Simulation summary

1. Si-N glass (11 at.% N, balance Si, 2.512 g/cm3): r2SCAN+rVV10 (remark: a learned potential made the glass) harmonic phonon specific heat at 500 K 0.843 J/(g K), harmonic phonon specific heat at 600 K 0.870 J/(g K)
2. silicon-carbon-hydrogen glass (17 at.% Si, 62 at.% C and 21 at.% H, 2.788 g/cm3): r2SCAN+rVV10 (remark: a learned potential made the glass; the glass is under strong stress) harmonic phonon specific heat at 500 K 1.21 J/(g K), harmonic phonon specific heat at 600 K 1.36 J/(g K)
3. silicon-carbon-hydrogen glass (13 at.% Si, 65 at.% C and 22 at.% H, 2.106 g/cm3): r2SCAN+rVV10 (remark: a learned potential made the glass) harmonic phonon specific heat at 500 K 1.30 J/(g K), harmonic phonon specific heat at 600 K 1.45 J/(g K)
4. aluminum magnesium yttrium oxynitride glass (Mg/(Al+Mg+Y) = 0.29, Y/(Al+Mg+Y) = 0.2, N/(N+O) = 0.11): r2SCAN+rVV10 (remark: a learned potential made the glass) harmonic phonon specific heat at 500 K 0.835 J/(g K), harmonic phonon specific heat at 600 K 0.872 J/(g K)